Simulation summary

Compound; Space group; Functional; Result
Rb5Ni4O9; Imm2; r2SCAN meta-GGA; volume 20.4 Å³ per atom
K2NaGaP2; Ibam; r2SCAN meta-GGA; electronic permittivity by r2SCAN 5.75